[DFT (r2SCAN)] In2 Se2 Te2 Zn1 (Fmm2): unit cell volume = 869.6 Å³, number of formula units Z = 4
[hybrid DFT (HSE06)] Al1 Cs2 Lu1 O4 (I-4): cell volume = 318.6 Å³, number of formula units Z = 2
[DFT-LDA] O4 Ti1 V1 (I-4m2): cell volume (12 atoms) = 127.1 Å³
[PET-OMat-S (machine-learned potential)] SrTe2 (C2/c): conventional cell volume = 449.6 Å³, number of atoms in the cell = 12
[DFT (r2SCAN)] Na1 Se2 Tl1 (R-3m): unit cell volume (hexagonal axes) = 305.3 Å³, number of atoms in the cell = 12, volume per atom = 25.44 Å³
[DFT (r2SCAN)] Ti2NiIrCu2Ga2 (P-4m2): unit cell volume = 107.1 Å³, number of atoms in the cell = 8
[DFT (r2SCAN)] Ba3 Ge2 O4 Te3 (R3m): cell volume V (hexagonal axes) = 954.0 Å³, number of formula units Z = 3
[r²SCAN+D3] Eu1 S3 Te1 (P2_1/m): conventional cell volume (10 atoms) = 252.2 Å³, volume per atom = 25.22 Å³
[DFT (PBEsol)] B11 Ti6 Tl1 (R-3m): unit cell volume (hexagonal axes, Z = 6) = 1017 Å³
[PET-MAD-S 1.6 (machine-learned potential)] Al3B2As5 (I-4m2): conventional cell volume = 379.6 Å³, number of formula units Z = 2
[r²SCAN+rVV10] Ga7 Hg4 In1 O16 (C2/m): unit-cell volume = 665.8 Å³, number of formula units Z = 2
[DFT (PBEsol)] Ti3AlB4 (P-6m2): cell volume V (8 atoms) = 84.40 Å³